{"compound": "Hg6TeS3Se2", "system": "ultrathin sheet", "method": "PBEsol", "remark": "doubtful: the gap is so narrow that the bands may be inverted", "directional harmonic mean hole mass ⟨1/mh*⟩⁻¹ [m_0]": 0.237}
{"compound": "monoclinic Mg3ZnO2S2", "space_group": "C2", "method": "r2SCAN", "remark": "doubtful", "directional harmonic mean hole mass ⟨1/mh*⟩⁻¹ [m_0]": 4.183}
{"compound": "monoclinic C22F14", "space_group": "P2_1/c", "system": "-3% biaxial (010) strain at constant perpendicular cell length", "method": "LDA", "directional harmonic mean hole mass ⟨1/mh*⟩⁻¹ [m_0]": 2.525}
{"compound": "hexagonal BeZn2STe2", "space_group": "P6_3mc", "method": "PBEsol+D3(BJ)", "directional harmonic mean hole mass ⟨1/mh*⟩⁻¹ [m_0]": 0.282, "Hill-averaged shear modulus GH [GPa]": 30.23, "isotropic Young's modulus in the Voigt–Reuss–Hill (VRH) scheme [GPa]": 78.54, "C11 [GPa]": 106.5, "C12 [GPa]": 43.74}
{"compound": "monoclinic Cd4Se2STe", "space_group": "Pm", "method": "PBEsol", "remark": "doubtful: the gap is so narrow that the bands may be inverted", "directional harmonic mean hole mass ⟨1/mh*⟩⁻¹ [m_0]": 0.127}
{"compound": "orthorhombic LuGaTe3", "space_group": "Cmc2_1", "method": "BEEF-vdW", "directional harmonic mean hole mass ⟨1/mh*⟩⁻¹ [m_0]": 0.341}
{"compound": "tetragonal Ca4PbO5", "space_group": "I4", "method": "PBEsol", "remark": "doubtful", "directional harmonic mean hole mass ⟨1/mh*⟩⁻¹ [m_0]": 0.463}
{"compound": "trigonal PbHgS2", "space_group": "P3m1", "system": "2 GPa", "method": "SCAN", "directional harmonic mean hole mass ⟨1/mh*⟩⁻¹ [m_0]": 0.640}
{"compound": "tetragonal In2Al2PSb3", "space_group": "P-4m2", "method": "r²SCAN+SOC", "directional harmonic mean hole mass ⟨1/mh*⟩⁻¹ [m_0]": 0.127}
{"compound": "delafossite InAgO2", "system": "+2.25% [1-100]/[11-20] shear strain", "method": "r2SCAN", "remark": "doubtful", "directional harmonic mean hole mass ⟨1/mh*⟩⁻¹ [m_0]": 0.931}
{"compound": "RbN3", "space_group": "R-3m", "method": "r2SCAN", "remark": "doubtful", "directional harmonic mean hole mass ⟨1/mh*⟩⁻¹ [m_0]": 2.368}
{"compound": "rhombohedral KCd2BO3BrCl", "space_group": "R3", "method": "PBEsol", "directional harmonic mean hole mass ⟨1/mh*⟩⁻¹ [m_0]": 2.145, "Hill-averaged shear modulus GH [GPa]": 8.36, "isotropic Young's modulus in the Voigt–Reuss–Hill (VRH) scheme [GPa]": 22.39, "C11 [GPa]": 55.96, "C12 [GPa]": 23.16}
{"compound": "monoclinic Mg2Zn2CdS5", "space_group": "Cm", "method": "LDA", "directional harmonic mean hole mass ⟨1/mh*⟩⁻¹ [m_0]": 0.669}
{"compound": "trigonal PbAg2C2O6", "space_group": "P-3", "system": "in the unit cell of CaAg2C2O6", "method": "SCAN", "directional harmonic mean hole mass ⟨1/mh*⟩⁻¹ [m_0]": 3.471}
{"compound": "trigonal CaAg2Te2", "space_group": "P-3m1", "method": "r2SCAN", "directional harmonic mean hole mass ⟨1/mh*⟩⁻¹ [m_0]": 0.286, "Hill-averaged shear modulus GH [GPa]": 15.94, "isotropic Young's modulus in the Voigt–Reuss–Hill (VRH) scheme [GPa]": 42.91, "C11 [GPa]": 72.14, "C12 [GPa]": 35.41}
{"compound": "rhombohedral SbInF6", "space_group": "R-3", "system": "biaxially strained by -1.5% in the (0001) plane", "method": "r2SCAN", "remark": "doubtful", "directional harmonic mean hole mass ⟨1/mh*⟩⁻¹ [m_0]": 1.758}
{"compound": "orthorhombic ScIn3AlN5", "space_group": "Imm2", "method": "r2SCAN", "directional harmonic mean hole mass ⟨1/mh*⟩⁻¹ [m_0]": 0.733}
{"compound": "orthorhombic AsN2F5", "space_group": "Immm", "method": "TASK", "remark": "doubtful", "directional harmonic mean hole mass ⟨1/mh*⟩⁻¹ [m_0]": 5.955}
{"compound": "triclinic C2F6Hg2O6S2", "space_group": "P-1", "system": "3 GPa", "method": "rVV10", "remark": "doubtful", "directional harmonic mean hole mass ⟨1/mh*⟩⁻¹ [m_0]": 5.549}
{"compound": "monoclinic SnGe4O9", "space_group": "C2", "method": "PBEsol", "remark": "doubtful", "directional harmonic mean hole mass ⟨1/mh*⟩⁻¹ [m_0]": 2.718}
{"compound": "K6OSe2", "space_group": "P-3m1", "method": "PBEsol", "directional harmonic mean hole mass ⟨1/mh*⟩⁻¹ [m_0]": 1.224, "median photon energy of the optical transitions [eV]": 5.346}
{"compound": "monoclinic YScS3", "space_group": "C2/m", "method": "LDA", "directional harmonic mean hole mass ⟨1/mh*⟩⁻¹ [m_0]": 0.958}
{"compound": "β-Li3TaO4", "space_group": "C2/c", "system": "+2% uniaxial strain along [001]", "method": "PBEsol", "remark": "doubtful", "directional harmonic mean hole mass ⟨1/mh*⟩⁻¹ [m_0]": 2.047}
{"compound": "rhombohedral HfSeH2", "space_group": "R-3m", "method": "rev-vdW-DF2", "directional harmonic mean hole mass ⟨1/mh*⟩⁻¹ [m_0]": 0.530}